{"formula": "Pt3NiCuAl3", "sg": "R3", "case": "neutral Va_Al center, 32-atom cell", "xc": "DFT-PBEsol", "average DOS within approximately ±0.4 eV of the Fermi level [states/eV per atom]": 0.409}
{"formula": "Li2CrVSe4", "sg": "P2/m", "xc": "DFT-r2SCAN", "magnetic moment [μB/atom]": 0.62}
{"formula": "Hf3SnO8", "sg": "C2/m", "case": "neutral Va_Hf center (site 1 of 2), 36-atom cell, from the pure elements", "xc": "DFT-HSE06", "E_form [eV]": 18.72}
{"formula": "NiIr5", "sg": "Cmmm", "xc": "DFT-r2SCAN", "plasma frequency ωp [eV]": 6.31, "rms band velocity at the Fermi level [×10⁵ m/s]": 4.52, "ρ·λ [×10⁻¹⁶ Ω m²]": 6.26, "smallest principal plasma frequency [eV]": 5.50, "ωp,max [eV]": 6.87, "ρ0λ along the best axis [×10⁻¹⁶ Ω m²]": 5.42}
{"formula": "YTiPt2", "sg": "P4/mmm", "xc": "DFT-PBEsol", "E_f [eV per atom]": -0.98}
{"formula": "inverse perovskite Sr3SnO", "case": "O_i center, in the growth that favours it most", "xc": "r²SCAN+rVV10 with HSE06 band edges", "remark": "further charges may be stable", "formation energy with the Fermi level at midgap [eV]": 1.65}
{"formula": "AgSc5S8", "sg": "F-43m", "xc": "DFT-r2SCAN", "B/G ratio": 3.26, "speed of sound (longitudinal) [km s⁻¹]": 5.82, "transverse sound velocity [km s⁻¹]": 2.71, "average acoustic velocity [km s⁻¹]": 3.06, "Debye temperature [K]": 324, "minimum lattice contribution to the thermal conductivity [W/m·K]": 0.80}
{"formula": "Sc4Co2PtZn", "sg": "R-3m", "xc": "r²SCAN + spin-orbit coupling", "orbital moment μL of Co for spins parallel to the a axis [μ_B]": 0.051, "orbital moment μL of Pt for spins parallel to the a axis [μ_B]": 0.001}
{"formula": "perovskite samarium manganite", "case": "at 600 K", "xc": "r²SCAN+U", "frequency at 50% cumulative lattice thermal conductivity for 100 nm grains [cm^-1]": 75, "frequency at 90% cumulative lattice thermal conductivity for 100 nm grains [cm^-1]": 422}
{"formula": "La4O4SeS2", "sg": "Amm2", "xc": "DD-RSH-CAM with spin-orbit coupling", "offset of the lowest direct gap above the band gap calculated with DD-RSH-CAM [eV]": 0.00}
{"formula": "Fe3Pt", "sg": "I4/mmm", "xc": "DFT-r2SCAN", "occupation n_3d per Fe atom": 6.6, "centroid of the occupied Fe 3d PDOS (EF = 0) [eV]": -2.99, "occupation n_5d per Pt atom": 9.0, "centroid of the occupied Pt 5d PDOS (EF = 0) [eV]": -4.04}
{"formula": "LiCrSi2O6 pyroxene", "sg": "P2_1/c", "case": "(0 1 0) surface, outermost layer half a layer of Li2O4, subsurface CrSi2O2, O, O, O, O, CrSi2O2 and Li2O4, from the bulk band edges", "xc": "DFT-HSE06", "VBM depth below vacuum [eV]": 8.83}
{"formula": "double perovskite K2NaGaF6", "xc": "DFT-r2SCAN", "electric field gradient Vzz at K [×10²¹ V/m²]": 0.00, "electric field gradient Vzz at Na [×10²¹ V/m²]": 0.00, "electric field gradient Vzz at Ga [×10²¹ V/m²]": 0.00, "electric field gradient Vzz at F [×10²¹ V/m²]": 7.94, "(Vxx − Vyy)/Vzz at the F site": 0.00}
{"formula": "pseudobrookite cobalt dititanate", "xc": "r²SCAN+U", "valence-band separation Ev1 − Ev2 within the VBM spin channel [eV]": 0.00}
{"formula": "SiCO4", "sg": "C222_1", "xc": "DFT-r2SCAN", "bulk elastic modulus [GPa]": 61}
{"formula": "SnTa2O6", "sg": "C2/c", "case": "Ni_Ta center, in the growth that favours it most", "xc": "r²SCAN with HSE06 band edges", "formation energy with the Fermi level at midgap [eV]": 1.23}
{"formula": "La3GeN", "sg": "P4/mbm", "xc": "r²SCAN+rVV10", "occupation n_5d per La atom": 1.9, "centroid of the occupied La 5d PDOS (EF = 0) [eV]": -2.00, "occupation n_4f per La atom": 0.2, "centroid of the occupied La 4f PDOS (EF = 0) [eV]": -2.05, "occupation n_4s per Ge atom": 1.4, "centroid of the occupied Ge 4s PDOS (EF = 0) [eV]": -7.96}
{"formula": "Ba11CdTe4O24", "sg": "I4_1/a", "case": "temperature: 300", "xc": "r²SCAN+rVV10", "max. principal κL (300 K, BTE, r2SCAN) [W/m·K]": 1.33, "r2SCAN-BTE orientationally averaged lattice thermal conductivity at 300 K in the isotopically pure limit [W/m·K]": 1.24, "relative weight of four-phonon processes in the scattering of heat-conducting phonons at 300 K (r2SCAN Boltzmann transport) [%]": 8.9, "mean free path above which phonons carry half of the heat at 300 K (Boltzmann transport, r²SCAN) [nm]": 35.1, "r2SCAN phonon thermal conductivity in the a direction at 300 K from Boltzmann transport theory [W/m·K]": 1.33, "BTE-calculated b-direction phonon thermal conductivity κph at 300 K in r2SCAN [W/m·K]": 1.33}
{"formula": "Rh2Cu3Ni3", "sg": "Pmmn", "case": "2 + 2 superlattice", "xc": "DFT-PBEsol", "V/N [Å3/atom]": 11.6}
{"formula": "SiO2–PdTi interface", "xc": "r²SCAN with HSE06 band edges", "remark": "a learned potential made the glass; doubtful", "hole barrier height [eV]": 5.019}
{"formula": "TiTaNbRh", "sg": "F-43m", "xc": "DFT-r2SCAN", "ε1 at 633 nm": -9.7, "imaginary part of the relative permittivity at 633 nm": 46}
{"formula": "InGaMo2O8", "sg": "P-3m1", "xc": "BLYP", "calculated direct gap Eg,dir [eV]": 3.527}
{"formula": "LiMgInF6", "sg": "P4_2nm", "xc": "DFT-r2SCAN", "electron density-of-states effective mass [mₑ]": 0.63, "CB effective density of states at 300 K [cm⁻³]": 1.3e+19, "energy separation to the next conduction band [eV]": 1.13, "mh* [mₑ]": 4.0, "hole density-of-states effective mass [mₑ]": 3.6, "effective density of states in the valence band at 300 K [cm⁻³]": 1.7e+20}
{"formula": "ZrIr3 (110) grown on Li2AgSb (110)", "xc": "r²SCAN+rVV10", "minimum interfacial distance [Å]": 2.57, "dipole potential step across the interface [eV]": 0.779}
{"formula": "Cs3Ac2NpSe6", "sg": "C2/m", "xc": "r²SCAN+rVV10 shifted to the HSE06 gap", "calculated absorption edge offset above Eg [eV]": 0.15, "threshold energy for direct absorption of 10 per micrometer [eV]": 3.95, "direct optical absorption coefficient α at λ = 589 nm [per μm]": 0.00, "limiting efficiency of a 0.5-micrometre-thick solar cell based on the direct absorption spectrum [%]": 12.6}
{"formula": "LaIr2/ZnO (0001) interface", "xc": "DFT-r2SCAN", "specific interfacial energy [J/m²]": -2.16}
{"formula": "MgInF5", "sg": "C2/c", "xc": "DFT-r2SCAN", "V/N [Å3/atom]": 13.1}
{"formula": "beta-gallium sesquioxide", "case": "O_i-Ge_Ga", "xc": "DFT-HSE06", "total spin moment for q = +2 [μ_B]": 1, "total spin moment for q = +1 [μ_B]": 0, "total spin moment for q = -1 [μ_B]": 0}
{"formula": "Be2Cd3S3Te2", "sg": "R3m", "xc": "DFT-HSE06", "E_f [eV per atom]": -0.61}
{"formula": "KPaO2Se", "sg": "P4mm", "xc": "DFT-r2SCAN", "electron density-of-states effective mass [mₑ]": 11, "CB effective density of states at 300 K [cm⁻³]": 8.7e+20, "energy separation to the next conduction band [eV]": 0.03, "mh* [mₑ]": 1.2, "hole density-of-states effective mass [mₑ]": 2.2, "effective density of states in the valence band at 300 K [cm⁻³]": 8.2e+19}
{"formula": "C13H11ClN2O2", "sg": "P-1", "xc": "r²SCAN+rVV10", "⟨V_Bader⟩(C) [Å³]": 10.3, "⟨V_Bader⟩(H) [Å³]": 5.7, "⟨V_Bader⟩(O) [Å³]": 16.9, "⟨V_Bader⟩(N) [Å³]": 10.3, "⟨V_Bader⟩(Cl) [Å³]": 35.9}
{"formula": "SiO2-GeO2-MgO glass (24 mol% GeO2 and 20 mol% MgO, balance SiO2)", "xc": "r²SCAN+rVV10", "remark": "a learned potential made the glass; this method failed its lab check; its conductivities tend to be low", "vibrational thermal conductivity at 100 K in the Allen–Feldman model [W/m·K]": 0.442, "vibrational thermal conductivity at 150 K in the Allen–Feldman model [W/m·K]": 0.597, "vibrational thermal conductivity at 200 K in the Allen–Feldman model [W/m·K]": 0.698, "vibrational thermal conductivity at 250 K in the Allen–Feldman model [W/m·K]": 0.767, "vibrational thermal conductivity at 400 K in the Allen–Feldman model [W/m·K]": 0.886, "vibrational thermal conductivity at 500 K in the Allen–Feldman model [W/m·K]": 0.928}